Calculated properties

Task: estimate the r2SCAN shifted to the HSE06 gap + SOC result for MgN2I2 [C2/m].
Answer: refractive index at 589 nm at 21° to the c axis 1.83, refractive index n along [010] at λ = 589 nm 1.89 and real part of the refractive index at 589 nm with the electric field 13° off the a axis 1.93